Calculations on TaAu2 (Cmmm) with r²SCAN yield a lattice constant a of 4.646 Å, a lattice constant b of 8.050 Å, a lattice constant c of 2.746 Å, a density of 18.59 g/cm³, a mean distance to the nearest neighbour of 2.704 Å and a mean distance from Ta to its 14 nearest neighbours of 2.976 Å. Calculations on Na2TiI6 (P21/c) with r2SCAN+rVV10 yield an energy of formation of -1.10 eV per atom.